r²SCAN run on CaMg₂Rh₂ in P4/mbm finished: Mg quadrupolar coupling constant C_Q (absolute value) = 4.12 MHz, highest pure quadrupole resonance frequency of magnesium = 1.14 MHz, Rh-site V_zz = -9.38 ×10²¹ V/m², asymmetry parameter of the electric field gradient at Rh = 0.20
r²SCAN run on Ti₂ON in P4/mmm finished: N quadrupolar coupling constant C_Q (absolute value) = 0.029 MHz, highest pure quadrupole resonance frequency of nitrogen = 0.023 MHz
r²SCAN+rVV10 run on GaNbO4 in I-4 finished: Nb quadrupolar coupling constant C_Q (absolute value) = 4.00 MHz, highest pure quadrupole resonance frequency of niobium = 0.666 MHz, O-site V_zz = 5.93 ×10²¹ V/m², asymmetry parameter of the electric field gradient at O = 0.09, O quadrupolar coupling constant C_Q (absolute value) = 3.67 MHz, highest pure quadrupole resonance frequency of oxygen = 1.10 MHz
r²SCAN run on Mg2Rh5ZnAs2 in P4/mbm finished: Zn quadrupolar coupling constant C_Q (absolute value) = 2.21 MHz, highest pure quadrupole resonance frequency of zinc = 0.663 MHz, As-site V_zz = -5.89 ×10²¹ V/m², asymmetry parameter of the electric field gradient at As = 0.14, As quadrupolar coupling constant C_Q (absolute value) = 44.3 MHz, highest pure quadrupole resonance frequency of arsenic = 22.2 MHz
r²SCAN run on K₃Na₃Nb₈O₁₅(PO₄)₅ in R32 finished: Na quadrupolar coupling constant C_Q (absolute value) = 3.12 MHz, highest pure quadrupole resonance frequency of sodium = 1.64 MHz
r²SCAN run on Mg₄In₄Ga in I4/mmm finished: In quadrupolar coupling constant C_Q (absolute value) = 48.8 MHz, highest pure quadrupole resonance frequency of indium = 7.97 MHz, Ga-site V_zz = 3.89 ×10²¹ V/m², asymmetry parameter of the electric field gradient at Ga = 0.00, Ga quadrupolar coupling constant C_Q (absolute value) = 16.1 MHz, highest pure quadrupole resonance frequency of gallium = 8.05 MHz
r²SCAN+rVV10 run on C₇H₅KO₅S in P-1 finished: S quadrupolar coupling constant C_Q (absolute value) = 3.01 MHz, highest pure quadrupole resonance frequency of sulfur = 1.51 MHz
r²SCAN+U run on SrCa₇Mn₇TiO₂₂ in Cm finished: Ti quadrupolar coupling constant C_Q (absolute value) = 38.5 MHz, highest pure quadrupole resonance frequency of titanium = 8.24 MHz
r²SCAN run on CaMn₄Sn₆ in I-42m finished: Mn quadrupolar coupling constant C_Q (absolute value) = 40.8 MHz, highest pure quadrupole resonance frequency of manganese = 10.9 MHz
r²SCAN+rVV10 run on Cs₂CoRhS₄ in Fddd finished: Co quadrupolar coupling constant C_Q (absolute value) = 59.3 MHz, highest pure quadrupole resonance frequency of cobalt = 12.7 MHz, Rh-site V_zz = 0.124 ×10²¹ V/m², asymmetry parameter of the electric field gradient at Rh = 0.11, S-site V_zz = 9.68 ×10²¹ V/m², asymmetry parameter of the electric field gradient at S = 0.93
r²SCAN+rVV10 run on Rb₂ReOCl₅ in I4mm finished: Re quadrupolar coupling constant C_Q (absolute value) = 1077 MHz, highest pure quadrupole resonance frequency of rhenium = 323 MHz, O-site V_zz = -6.79 ×10²¹ V/m², asymmetry parameter of the electric field gradient at O = 0.00, O quadrupolar coupling constant C_Q (absolute value) = 4.20 MHz, highest pure quadrupole resonance frequency of oxygen = 1.26 MHz
r²SCAN run on KNaTeF₆ in P312 finished: Na quadrupolar coupling constant C_Q (absolute value) = 1.31 MHz, highest pure quadrupole resonance frequency of sodium = 0.655 MHz, Te-site V_zz = 2.26 ×10²¹ V/m², asymmetry parameter of the electric field gradient at Te = 0.00, F-site V_zz = 8.71 ×10²¹ V/m², asymmetry parameter of the electric field gradient at F = 0.09
r²SCAN+U run on Ba₂CeCo₂O₆ in C2/m finished: Co quadrupolar coupling constant C_Q (absolute value) = 37.3 MHz, highest pure quadrupole resonance frequency of cobalt = 7.99 MHz
r²SCAN run on CaCo4In6 in I-42m finished: Co quadrupolar coupling constant C_Q (absolute value) = 31.4 MHz, highest pure quadrupole resonance frequency of cobalt = 6.27 MHz
r²SCAN run on Li2MnHf2Se6 in C2/m finished: Mn quadrupolar coupling constant C_Q (absolute value) = 14.9 MHz, highest pure quadrupole resonance frequency of manganese = 4.44 MHz, Hf-site V_zz = -3.17 ×10²¹ V/m², asymmetry parameter of the electric field gradient at Hf = 0.52, Hf quadrupolar coupling constant C_Q (absolute value) = 258 MHz, highest pure quadrupole resonance frequency of hafnium = 53.7 MHz
r²SCAN run on Tm₄Ni₂InGe₄ in C2/m finished: In quadrupolar coupling constant C_Q (absolute value) = 135 MHz, highest pure quadrupole resonance frequency of indium = 22.1 MHz